DFT results

At the r2SCAN level, hexagonal intermetallic Ho$_8$CoIn$_3$ (space group P6$_3$mc) shows a bulk modulus K of 57 GPa.
At the r2SCAN level, TiFeAs (space group P-62m) shows a bulk modulus K of 154 GPa.
According to r²SCAN+rVV10, CaS2O6 (space group R3) has a bulk modulus K of 13 GPa.
At the r2SCAN level, rhombohedral Li$_2$BaNd$_2$Sc$_2$Te$_6$ (space group R-3m) shows a bulk modulus K of 48 GPa.
According to EAM (force field), CuAg (space group P-6m2) has a bulk modulus K of 113 GPa.
At the r2SCAN level, Ta3Ni2Si (space group Fd-3m) shows a bulk modulus K of 220 GPa.
At the r²SCAN+U level, tetragonal strontium copper magnesium oxide (Sr$_7$Cu$_8$MgO$_{16}$) (space group I-4m2) shows a bulk modulus K of 120 GPa.
At the SevenNet-0 (machine-learned potential) level, triclinic BaAu$_2$SiO$_3$Se (space group P1) shows a bulk modulus K of 20 GPa.
When InSb (F-43m) is measured, the bulk modulus is 46.2 GPa. At the LDA level, zinc-blende InSb shows a bulk modulus K of 46 GPa.
At the r2SCAN level, CaCuAu4Al2 (space group R-3m) shows a bulk modulus K of 87 GPa.
At the r²SCAN+U+rVV10 level, cubic titanium vanadium oxide (TiV$_2$O$_4$) (space group Fd-3m) shows a bulk modulus K of 186 GPa.
At the PBEsol level, orthorhombic NaCu$_2$PSe$_2$S$_2$ (space group Fmm2) shows a bulk modulus K of 59 GPa.